| compound | symmetry | theory | charge-current spin polarization Pj [%] |
|---|---|---|---|
| monoclinic KCoVS3 | P21/m, no. 11 | r²SCAN | 36 |
| monoclinic Sr8CoMn2N8 | C2/m, no. 12 | r²SCAN | 100 |